Calculated properties

Q: What does r2SCAN give for Sr2Ag4In3Ga (space group P-4m2)?
A: The width of hyperbolic range is 0.00 eV and the mean interband ε2 from 800 to 2500 nm is 32.

Task: estimate the r²SCAN+rVV10 result for Ca2SbSe (space group C2/m).
Answer: width of hyperbolic range 0.96 eV and mean interband ε2 from 800 to 2500 nm 4.9

Q: What does r2SCAN give for LaCoAl11 (space group C2/m)?
A: The width of hyperbolic range is 0.00 eV and the mean interband ε2 from 800 to 2500 nm is 78.

Q: What does r2SCAN give for orthorhombic Mg3In (space group Pmmm, #47)?
A: The width of hyperbolic range is 0.00 eV and the mean interband ε2 from 800 to 2500 nm is 55.